monoclinic MgFe₂Cl₈ (space group No. 12) by r2SCAN+U+rVV10 (remark: Some of its fitted couplings may be false, so none of these values can be relied on) => mean combined spin moment of each Fe atom and the polarization it induces 5 Bohr magnetons
Rb2VCl4 (space group I4/mmm) by r2SCAN+U+rVV10 => mean combined spin moment of each V atom and the polarization it induces 3 Bohr magnetons
tetragonal K₂Na₄Fe₂O₅ (space group No. 136) by r²SCAN => mean combined spin moment of each Fe atom and the polarization it induces 3.89 Bohr magnetons
AgNi2GaF8 (space group Cmmm) by r2SCAN+U => mean combined spin moment of each Ni atom and the polarization it induces 2 Bohr magnetons
monoclinic MnPtSbO₆ (space group No. 15) by r2SCAN+U => mean combined spin moment of each Mn atom and the polarization it induces 4 Bohr magnetons
orthorhombic CuMnPdO₄ (space group No. 74) by r²SCAN => mean combined spin moment of each Mn atom and the polarization it induces 3.95 Bohr magnetons
TlNiAsO4 (space group R-3) by r2SCAN+U => mean combined spin moment of each Ni atom and the polarization it induces 2 Bohr magnetons
orthorhombic VCrNiIr (space group No. 47) by r²SCAN => mean combined spin moment of each V atom and the polarization it induces 0.76 Bohr magnetons, mean combined spin moment of each Cr atom and the polarization it induces 2.17 Bohr magnetons